r2SCAN with HSE06 band edges gives interstitial O in SmRbO2 (R-3m) a number of unpaired electrons per defect of charge +1 of 1, a number of unpaired electrons per defect of charge 0 of 0.00 and a number of unpaired electrons per defect of charge -2 of 0.00.

r2SCAN with HSE06 band edges predicts that Pd2Si on CdS(0001) (remark: this method failed a lab check: a barrier's change between two contacts on one III–V crystal; this method failed a lab check: a barrier's change between two nitrides or other such compounds on Si or Ge) has a barrier height Φ_Bn of 0.35 eV and a barrier height Φ_Bp of 1.81 eV.